Yb2Cu2O5 (space group Pna21) by r2SCAN -> effective mass of holes in the c direction 5.1 m₀, hole mass along the a-axis 7.3 m₀, effective mass of holes in the b direction 7.5 m₀
Ag3BiSe3 (space group R-3) by r²SCAN+rVV10 -> in-plane (ab) hole effective mass 0.76 m₀, effective mass of holes in the c direction 0.69 m₀
CsTlInCl3 (space group C2/m) by r²SCAN+rVV10 -> m*_h (2° off [10−1]) 0.57 m₀, m_h at 25° to the (001) plane normal 1.6 m₀, effective mass of holes in the b direction 1.8 m₀
AgH4Te (space group C2/m) by r²SCAN+rVV10 -> effective mass of holes in the b direction 0.19 m₀, hole mass along the a-axis 0.57 m₀, effective hole mass along the ab-plane normal 8.5 m₀